## Sr2MnSnSe5 [Cmc21]
r²SCAN+rVV10 results
incompressibility: 39 GPa

## Ir4Mg2CdSi [Fmm2]
r2SCAN meta-GGA results
volume per atom: 14.5 Å³ per atom

## RbCuF3 [I4/mcm], (100) slab, 8.8 Å film
SevenNet-l3i5 (machine-learned potential) results
surface energy: 0.22 J/m2

## Rb2Sn(IO3)6 [R-3], at 600 K
r2SCAN meta-GGA results
frequency at 50% cumulative lattice thermal conductivity for 100 nm grains: 37 cm⁻¹
frequency at 90% cumulative lattice thermal conductivity for 100 nm grains: 208 cm⁻¹

## 4H-ZnS, +2% uniaxial strain along [11-20]
r2SCAN meta-GGA results
strain energy per atom: 2.299 meV atom⁻¹
uniaxial stress (tension positive): 1.870 GPa

## Sr2CaTe3 [P-3m1]
r²SCAN+rVV10 results
E_above_hull: 6 meV atom⁻¹
cohesive energy (E_coh): 4.27 eV atom⁻¹
density: 4.69 g/cm^3
DFT+SOC formation energy: -1.988 eV atom⁻¹

## Sc4Fe3In16 [P4/mmm]
r2SCAN meta-GGA results
volume per atom: 21.9 Å³ per atom

## Cu2HgSnSeS3 [Cm]
r2SCAN meta-GGA results
ratio of bulk to shear moduli (K/G): 2.87
speed of longitudinal sound waves: 4.13 km s⁻¹
shear wave velocity: 2.01 km s⁻¹
mean sound speed: 2.26 km s⁻¹
Debye characteristic temperature: 240 K
minimum lattice thermal conductivity: 0.58 W m⁻¹ K⁻¹

## AuS2O6F2 [P-1]
r²SCAN+rVV10 results
S–O nearest-neighbor distance: 1.42 Å
S–F nearest-neighbor distance: 1.56 Å
Au–O nearest-neighbor distance: 2.14 Å

## NiSe [R-3m]
BEEF-vdW results
minimum optical phonon frequency ω_min at the Γ point (imaginary modes negative): 98.31 cm⁻¹

## DySI [Pmmn], conduction-band electrons
r²SCAN with spin–orbit coupling results
thermoelectric power (TEP) at 300 K with doping of 1e+18 per cubic centimetre: -613 μV/K
thermoelectric power (TEP) at 300 K with doping of 1e+19 per cubic centimetre: -419 μV/K
thermoelectric power (TEP) at 300 K with doping of 1e+20 per cubic centimetre: -253 μV/K
thermoelectric power (TEP) at 300 K with doping of 1e+21 per cubic centimetre: -116 μV/K

## Li3ClI2 [Imm2], -0.75% biaxial strain in the (001) plane
WC results
volume per atom: 27.8 Å³ per atom